Computed values

With GFN1-xTB (tight binding), we obtain for B7NAs6 (space group I-4m2) a mean electron mass of 0.31 electron masses.

Calculations on Hf2Zr5TlC6Bi (space group P3m1) with r2SCAN yield a net moment of 0.0 μB per atom.

With r2SCAN, we obtain for Ga4Pt2MgY (space group Amm2) a reflectance (450 nm) of 49 %, a reflectance (550 nm) of 55 %, a reflectance (633 nm) of 54 % and a reflectance (650 nm) of 54 %.

With r2SCAN, we obtain for Pr2NCl3 (space group Ibam) an electrons per atom (filled shells, Pr 5d) of 1.5, a band centre from the valence band top (filled shells, Pr 5d) of -2.05 eV, an electrons per atom (filled shells, N 2p) of 4.0, a band centre from the valence band top (filled shells, N 2p) of -0.49 eV, an electrons per atom (filled shells, Cl 3p) of 5.5 and a band centre from the valence band top (filled shells, Cl 3p) of -2.80 eV.